Crystal; Space group; Theory; Result
monoclinic SrHfNb2O8; No. 12; HSE06 hybrid DFT; highest zone-centre vibration of the computed cell 940.9 cm⁻¹
TiSiO4; Cmmm; r2SCAN meta-GGA; highest zone-centre vibration of the computed cell 874.4 cm⁻¹
Hg4As5P3; P1; r2SCAN meta-GGA; "highest zone-centre vibration of the computed cell 365.6 cm⁻¹; energy of mixing from HgP2 and HgAs2 in the Pna21 structure 25.72 meV/atom"
CaLa2InN; P4/mmm; PET-MAD-S 1.6 (machine-learned potential); highest zone-centre vibration of the computed cell 354.5 cm⁻¹
monoclinic CuInTeS; No. 9; DFT-LDA; "highest zone-centre vibration of the computed cell 309.4 cm⁻¹; energy of mixing from CuInS2 and CuInTe2 in the I-42d structure 21.06 meV/atom"
monoclinic Pt4PdAu; No. 10; MACE-MPA-0 (machine-learned potential); "highest zone-centre vibration of the computed cell 185.8 cm⁻¹; energy of mixing from Pt2Pd and Pt2Au in the I4/mmm structure -3.701 meV/atom"
trigonal HfZr2S6; No. 162; rev-vdW-DF2; highest zone-centre vibration of the computed cell 326.7 cm⁻¹
wurtzite BP; P63mc; r2SCAN meta-GGA; highest zone-centre vibration of the computed cell 815.4 cm⁻¹